triclinic manganese vanadium sulfide (Mn2VS4) in P-1, triclinic was studied in r2SCAN meta-GGA, where its vibrational contribution to the entropy at 50 K equals 13.3 J/(mol K), its vibrational contribution to the entropy at 100 K equals 51.1 J/(mol K), its vibrational contribution to the entropy at 200 K equals 130.2 J/(mol K), its vibrational contribution to the entropy at 298 K equals 189.7 J/(mol K), its vibrational contribution to the entropy at 600 K equals 305.2 J/(mol K) and its vibrational contribution to the entropy at 1000 K equals 392.7 J/(mol K). Within r2SCAN meta-GGA, tetragonal Zr6AgAl intermetallic in I4/mmm, tetragonal is found to have a convex hull distance ΔE_hull of 89 meV/atom, a cohesive energy of the solid of 5.18 eV atom⁻¹, a density of states at the Fermi level of 1.14 per eV per atom, a band-structure Sommerfeld coefficient γ_band of 21.52 mJ/(mol K²) and a mass per unit volume of 6.51 g cm⁻³. orthorhombic cesium gold fluoride (CsAuF4) in Immm, orthorhombic was studied in r2SCAN meta-GGA, where its vibrational contribution to the entropy at 50 K equals 43.2 J/(mol K), its vibrational contribution to the entropy at 100 K equals 92.4 J/(mol K), its vibrational contribution to the entropy at 200 K equals 162.6 J/(mol K), its vibrational contribution to the entropy at 298 K equals 211.8 J/(mol K), its vibrational contribution to the entropy at 600 K equals 307.8 J/(mol K) and its vibrational contribution to the entropy at 1000 K equals 382.2 J/(mol K). tetragonal silver magnesium gallium selenide (AgMg2GaSe4) in I-42m, tetragonal was studied in r2SCAN+rVV10, where its molar heat capacity at constant volume at 50 K equals 69.6 J/(mol K), its molar heat capacity at constant volume at 100 K equals 125.6 J/(mol K), its molar heat capacity at constant volume at 200 K equals 172.8 J/(mol K), its molar heat capacity at constant volume at 298 K equals 186.4 J/(mol K), its molar heat capacity at constant volume at 600 K equals 196.0 J/(mol K) and its molar heat capacity at constant volume at 1000 K equals 198.4 J/(mol K). tetragonal Ca5Ga2Sn intermetallic in I4/mcm, tetragonal was studied in r2SCAN meta-GGA, where its convex hull distance ΔE_hull equals 1 meV/atom, its cohesive energy of the solid equals 2.99 eV atom⁻¹, its density of states at the Fermi level equals 0.53 per eV per atom, its band-structure Sommerfeld coefficient γ_band equals 10.00 mJ/(mol K²), its mass per unit volume equals 3.18 g cm⁻³ and its spin-orbit-corrected formation energy per atom equals -0.576 eV atom⁻¹. orthorhombic lanthanum nickel sulfide (La2NiS) in Cmcm, orthorhombic was studied in r2SCAN meta-GGA, where its convex hull distance ΔE_hull equals 48 meV/atom, its cohesive energy of the solid equals 5.17 eV atom⁻¹, its density of states at the Fermi level equals 0.73 per eV per atom, its band-structure Sommerfeld coefficient γ_band equals 6.92 mJ/(mol K²) and its mass per unit volume equals 6.17 g cm⁻³. tetragonal lanthanum iron cobalt phosphide (LaFeCoP2) in I-4m2, tetragonal was studied in PBEsol+DMFT, where its electronic specific-heat coefficient γ equals 7.180 mJ/(mol K²). Within r2SCAN+U, monoclinic magnesium nickel oxide (Mg2Ni3O8) in C2/m, monoclinic is found to have a vibrational contribution to the entropy at 50 K of 5 J/(mol K), a vibrational contribution to the entropy at 100 K of 26 J/(mol K), a vibrational contribution to the entropy at 200 K of 96 J/(mol K), a vibrational contribution to the entropy at 298 K of 172 J/(mol K), a vibrational contribution to the entropy at 600 K of 355 J/(mol K) and a vibrational contribution to the entropy at 1000 K of 511 J/(mol K). Within PBEsol+DMFT, LuNiO3 in Pnma is found to have an electronic specific-heat coefficient γ of 13.555 mJ/(mol K²). BiAu3O6 in C2/m was studied in r2SCAN meta-GGA, where its molar heat capacity at constant volume at 50 K equals 54 J/(mol K), its molar heat capacity at constant volume at 100 K equals 104 J/(mol K), its molar heat capacity at constant volume at 200 K equals 164 J/(mol K), its molar heat capacity at constant volume at 298 K equals 197 J/(mol K), its molar heat capacity at constant volume at 600 K equals 233 J/(mol K) and its molar heat capacity at constant volume at 1000 K equals 243 J/(mol K). tetragonal Nb2AuSn intermetallic in P4/mmm, tetragonal was studied in r2SCAN meta-GGA, where its convex hull distance ΔE_hull equals 33 meV/atom, its cohesive energy of the solid equals 5.06 eV atom⁻¹, its density of states at the Fermi level equals 0.43 per eV per atom, its band-structure Sommerfeld coefficient γ_band equals 4.04 mJ/(mol K²), its mass per unit volume equals 11.33 g cm⁻³ and its spin-orbit-corrected formation energy per atom equals -0.196 eV atom⁻¹. monoclinic Ag24Sb7PS32 in Cm, monoclinic was studied in a learned potential, harmonic, at constant volume, without any electrons' part, on a structure that the potential relaxed and DFT didn't, where its harmonic heat capacity at 298 K by a learned potential equals 1466 J/(mol K). T2-MgAl2C2 in P-3m1, trigonal was studied in r2SCAN meta-GGA, where its molar heat capacity at constant volume at 50 K equals 5.0 J/(mol K), its molar heat capacity at constant volume at 100 K equals 24.5 J/(mol K), its molar heat capacity at constant volume at 200 K equals 63.0 J/(mol K), its molar heat capacity at constant volume at 298 K equals 86.5 J/(mol K), its molar heat capacity at constant volume at 600 K equals 112.5 J/(mol K) and its molar heat capacity at constant volume at 1000 K equals 120.0 J/(mol K). Within r2SCAN meta-GGA, ScPdPt in P63/mmc is found to have a convex hull distance ΔE_hull of 27 meV/atom, a cohesive energy of the solid of 5.66 eV atom⁻¹, a density of states at the Fermi level of 0.36 per eV per atom, a band-structure Sommerfeld coefficient γ_band of 2.52 mJ/(mol K²), a mass per unit volume of 11.74 g cm⁻³ and a spin-orbit-corrected formation energy per atom of -1.037 eV atom⁻¹. CoTiN2 in P3m1 was studied in PBEsol+DMFT, where its electronic specific-heat coefficient γ equals 9.424 mJ/(mol K²). Within r2SCAN meta-GGA, rhombohedral europium rhenium oxide (Eu6ReO12) in R-3, rhombohedral is found to have a convex hull distance ΔE_hull of 0.0 meV/atom, a cohesive energy of the solid of 5.83 eV atom⁻¹, a density of states at the Fermi level of 0.63 per eV per atom, a band-structure Sommerfeld coefficient γ_band of 28.1 mJ/(mol K²), a mass per unit volume of 7.76 g cm⁻³ and a spin-orbit-corrected formation energy per atom of -2.964 eV atom⁻¹. Within r2SCAN meta-GGA, tetragonal TiNb2 intermetallic in I4/mmm, tetragonal is found to have a convex hull distance ΔE_hull of 55 meV/atom, a cohesive energy of the solid of 5.79 eV atom⁻¹, a density of states at the Fermi level of 1.88 per eV per atom, a band-structure Sommerfeld coefficient γ_band of 13.29 mJ/(mol K²) and a mass per unit volume of 7.32 g cm⁻³. Within PBEsol+DMFT, hexagonal zirconium niobium carbide (ZrNbC2) in P-6m2, hexagonal (at 5 GPa) is found to have an electronic specific-heat coefficient γ of 5.104 mJ/(mol K²). Within r2SCAN meta-GGA, tetragonal La2NiGa4Sn2 intermetallic in I4/mmm, tetragonal is found to have a convex hull distance ΔE_hull of 131 meV/atom, a cohesive energy of the solid of 3.92 eV atom⁻¹, a density of states at the Fermi level of 0.42 per eV per atom, a band-structure Sommerfeld coefficient γ_band of 8.91 mJ/(mol K²), a mass per unit volume of 7.26 g cm⁻³ and a spin-orbit-corrected formation energy per atom of -0.539 eV atom⁻¹. rhombohedral perovskite KNbO3 (element: O) was studied in harmonic phonons in HSE06 (as a correction to r2SCAN's), where its upper edge divided by lower edge of the lowest-frequency gap in the HSE06 phonon spectrum (set to 1 without a gap) equals 1.09, its E_ZPE from HSE06 phonons equals 62.4 meV/atom, its lattice vibrational entropy at 298 K from HSE06 harmonic phonons equals 101.0 J/(mol K), its heat capacity at 298 K in the harmonic approximation (HSE06) equals 98.5 J/(mol K), its HSE06 oxygen phonon band center equals 417 cm⁻¹ and its HSE06 mean force constant of O equals 204 N/m. orthorhombic zirconium silicide (ZrSi2) in Cmcm, orthorhombic (temperature: melting, phases: both) was studied in ab initio molecular dynamics (r2SCAN, at a learned potential's melting point), where its enthalpy of fusion from ab initio molecular dynamics equals 116.4 kJ/mol, its volume expansion on melting ΔV/V_s equals 8.0 %, its density ρ in the molten state at the predicted melting temperature (ab initio MD) equals 4.21 g cm⁻³, its liquid-phase diffusion constant ⟨D⟩ averaged over all atoms at the computed melting point, from DFT-MD equals 4.1 10⁻⁵ cm²/s, its DFT-MD melt DOS(E_F) at the computed melting point equals 0.55 per eV and atom and its AIMD crystal volume at the calculated melting temperature equals 17.95 A^3/atom. Within DFT (PBEsol), cubic Ta2WRu intermetallic in F-43m, cubic is found to have a lowest zone-center optical phonon frequency (negative if imaginary) of 153.8 cm⁻¹, a direction-averaged CLTE at 300 K of 5.905 ×10⁻⁶ K⁻¹, a heat-capacity-weighted average of the mode Grüneisen parameters at 300 K of 1.884, a Cp (300 K) of 97.92 J/(mol K) and a S(298.15 K) of 138.36 J/(mol K). rhombohedral ZnAlPSe in R3m, rhombohedral was studied in r2SCAN meta-GGA, where its molar heat capacity at constant volume at 50 K equals 21.6 J/(mol K), its molar heat capacity at constant volume at 100 K equals 48.8 J/(mol K), its molar heat capacity at constant volume at 200 K equals 77.6 J/(mol K), its molar heat capacity at constant volume at 298 K equals 88.4 J/(mol K), its molar heat capacity at constant volume at 600 K equals 96.8 J/(mol K) and its molar heat capacity at constant volume at 1000 K equals 98.8 J/(mol K). hexagonal calcium antimonide (Ca5Sb3) in P63/mcm, hexagonal was studied in r2SCAN+rVV10, where its convex hull distance ΔE_hull equals 9 meV/atom, its cohesive energy of the solid equals 3.62 eV atom⁻¹, its density of states at the Fermi level equals 0.09 per eV per atom, its band-structure Sommerfeld coefficient γ_band equals 1.76 mJ/(mol K²), its mass per unit volume equals 3.85 g cm⁻³ and its spin-orbit-corrected formation energy per atom equals -1.186 eV atom⁻¹.